DFT results

Q: What does DFT (LDA) give for a two-dimensional (2D) nanosheet of monoclinic CdPSe2S (C2/m) (2 layers)?
A: The surface electron affinity is 4.51 eV.

Task: estimate the DFT-r2SCAN result for tetragonal KMnCl3(101) (P4/mbm) (8.1 Å film) (remark: not the ground state).
Answer: surface electron affinity 3.33 eV

Q: What does DFT-HSE06 give for orthorhombic Sb6O7(SO4)2(110) (Ccc2) (top layer a half layer of O, then S (out of OS), O, O (out of OS), O, Sb, a half layer of O and Sb, from the bulk band edges)?
A: The surface electron affinity is 4.37 eV.

Q: What does r2SCAN+U give for columbite-type NiNb2O6(100) (top layer O, then Nb, from the bulk band edges)?
A: The surface electron affinity is 7.08 eV.

Q: What does DFT-HSE06 give for the (10-10) surface of K6Na3AlSb4 (P63/mmc) (ending in 2 Sb over 2 K, from the bulk band edges)?
A: The surface electron affinity is 2.54 eV.

Task: estimate the DFT-HSE06 result for the (100) surface of rutile NiF2 (P42/mnm) (ending in F over Ni, from the bulk band edges).
Answer: surface electron affinity 3.59 eV

Q: What does DFT-HSE06 give for orthorhombic RbCdZrF7(010) (Cmcm) (top layer a half layer of Rb, then F, from the bulk band edges)?
A: The surface electron affinity is 0.86 eV.

Task: estimate the DFT-HSE06 result for rhombohedral AlCr3VS8(12-32) (R3m) (top layer CrS2 (out of CrVS4), then CrS2 (out of Cr2S3) and Al, from the bulk band edges).
Answer: surface electron affinity 5.00 eV

Experiment gives Ta2O5 (phase not stated) a surface electron affinity of 3.3 eV.
Task: estimate the DFT-r2SCAN result for monoclinic Ta2O5(311) (C2/m) (top layer a half layer of O, then Ta, a half layer of O and O, from the bulk band edges).
Answer: surface electron affinity 6.26 eV

Task: estimate the r2SCAN+U result for orthorhombic MgFeF4(110) (Cmmm) (top layer F, then Mg, from the bulk band edges).
Answer: surface electron affinity 2.91 eV

Q: What does TM give for tetragonal ordered Mg0.2Cd0.8S0.6Te0.4(100) (I-4m2) (8.6 Å film)?
A: The surface electron affinity is 4.00 eV.

Q: What does DFT-HSE06 give for the (11-20) surface of ZnP2N4 (R-3) (ending in ZnP2 over 6 N, from the bulk band edges)?
A: The surface electron affinity is 1.21 eV.

Q: What does DFT-r2SCAN give for the (001) surface of RbAu2PSe4 (I222) (13.1 Å film)?
A: The surface electron affinity is 3.62 eV.

Task: estimate the DFT-HSE06 result for triclinic C10H20CaN2O8S2(100) (P-1) (top layer O, then H (out of OH), a half layer of H, S, C, H, O (out of OH), 2 H, O, C and H, from the bulk band edges).
Answer: surface electron affinity 2.09 eV

Q: What does DFT-HSE06 give for monoclinic CsMgCl3·6H2O(001) (C2/c) (top layer a half layer of CsCl2, then H, from the bulk band edges)?
A: The surface electron affinity is 1.13 eV.

Task: estimate the DFT-HSE06 result for ordered Hf0.5Zr0.5O2(110) (I4_1/amd) (3.6 Å film).
Answer: surface electron affinity 1.75 eV

Q: What does rVV10 give for a sheet of MgAu2F8 (C2/m) (1 layer)?
A: The surface electron affinity is 6.49 eV.

Task: estimate the DFT-r2SCAN result for orthorhombic Sr2SiO4(010) (Fddd) (10.2 Å film).
Answer: surface electron affinity 1.91 eV

Q: What does DFT-HSE06 give for rhombohedral Co2Sn3Te3(01-12) (R-3) (top layer a half layer of Sn, then 2 Te, from the bulk band edges)?
A: The surface electron affinity is 3.88 eV.

Q: What does DFT (LDA) give for monoclinic Pb4SnSe4Te(010) (Cm) (8.7 Å film)?
A: The surface electron affinity is 3.76 eV.

Q: What does r2SCAN+D3(BJ) give for the (10-11) surface plane of geikielite (MgTiO3) (R-3) (4.2 Å film)?
A: The surface electron affinity is 1.73 eV.

Q: What does DFT-HSE06 give for rhombohedral HfNCl(0001) (R-3m) (top layer Cl, then Hf, from the bulk band edges)?
A: The surface electron affinity is 4.01 eV.

Task: estimate the DFT-HSE06 result for monoclinic NaBC6H3F5(100) (P2_1) (top layer HF, then F, from the bulk band edges).
Answer: surface electron affinity 1.71 eV

Task: estimate the DFT-r2SCAN result for orthorhombic BaLaCuS3(100) (Pnma) (top layer S, then S (out of LaS), La (out of LaS) and Cu, from the bulk band edges).
Answer: surface electron affinity 4.96 eV